At the r2SCAN with HSE06 band edges level, Ni on the vanadium site in monoclinic O7 Sr2 V2 in C2/m shows a (1−/2−) level relative to the valence band maximum of 3.17 eV, a (1−/2−) level's depth below the conduction band minimum of 1.73 eV, a (2−/3−) level relative to the valence band maximum of 4.38 eV and a (2−/3−) level's depth below the conduction band minimum of 0.51 eV.
At the LDA level, tetragonal ordered Hf<sub>0.75</sub>Zr<sub>0.25</sub>O<sub>2</sub> in I-42m (+1% (001) biaxial strain) (remark: doubtful) shows a harmonic mean of the directional hole effective masses of 1.465 mₑ.
At the r²SCAN level, hexagonal B2 Ba1 Rh3 in P6/mmm shows a ρ<sub>0</sub> × λ (∥ c) of 13.57 10⁻¹⁶ Ω m².
According to r²SCAN, CuPt-ordered InAlP2 in R3m (at 6 GPa) has a minimum optical phonon frequency ω<sub>min</sub> at the Γ point (imaginary modes negative) of 72.64 1/cm, a direction-averaged lattice contribution to the thermal conductivity at 300 K of 41.24 W/mK, a phonon thermal conductivity perpendicular to the c-axis at 300 K of 46.26 W/mK, a κ<sub>L</sub>,c(300 K) of 31.21 W/mK and an average lattice thermal conductivity of the isotopically pure crystal at 300 K of 41.39 W/mK.
According to r²SCAN, orthorhombic B2 In1 Zr2 in Cmmm has an unsigned quadrupole coupling constant (QCC) of In of 81.7 MHz, a highest ν<sub>NQR</sub>(In) of 13.4 MHz, an electric field gradient V<sub>zz</sub> at B of 0.63 ×10²¹ V/m², an electric field gradient asymmetry η at the boron nucleus of 0.69, an unsigned quadrupole coupling constant (QCC) of B of 0.619 MHz and a highest ν<sub>NQR</sub>(B) of 0.334 MHz.
At the r²SCAN level, Pd9ZnAl2 in P4/mmm shows a reflectance at 450 nm of 61 %, a reflectance at 550 nm of 66 %, a reflectance at 633 nm of 61 % and a reflectance at 650 nm of 60 %.
According to PBEsol, a neutral Ga vacancy (5-fold site) in tetragonal Ca1 Ga3 Ir1 in I4mm (25-atom cell, μ<sub>i</sub> = μ<sub>i</sub>(pure element)) has an E<sub>f</sub> of 1.60 eV.
According to r2SCAN+SOC, orthorhombic Cu1 Hf1 S4 Y1 in Imma (remark: The undoped crystal's own electrons and holes change the coefficient by 10 μV/K or more up to 10¹⁹ per cm³ at 600 K and up to 10²⁰ at 900 K, and the second set's often at heavier doping and lower temperature too. Those values, of which some even have their sign reversed, hang on the gap, and on giving electrons and holes the same relaxation time. r2SCAN usually makes a gap too narrow. HSE06 gives these bands a gap of 0.99 eV) has an a-axis Seebeck coefficient α<sub>a</sub> (undoped, T = 300 K) of 49 μV K⁻¹, an a-axis Seebeck coefficient α<sub>a</sub> (undoped, T = 600 K) of -23 μV K⁻¹, an a-axis Seebeck coefficient α<sub>a</sub> (undoped, T = 900 K) of -62 μV K⁻¹, an undoped thermopower at 300 K with ∇T along b of -433 μV K⁻¹, an undoped thermopower at 600 K with ∇T along b of -217 μV K⁻¹ and an undoped thermopower at 900 K with ∇T along b of -147 μV K⁻¹.